First-principles data

| Crystal | Case | Functional | Remark | 300 K effective mass for conductivity in the a direction [m_0] | Inertial (conductivity) effective mass parallel to c at room temperature [m_0] |
|---|---|---|---|---|---|
| γ-indium(II) selenide | electrons | PBEsol on HSE06 bands+SOC | The mobility isn't shown to be converged with the carriers' mesh of wavevectors | 0.15 | 0.11 |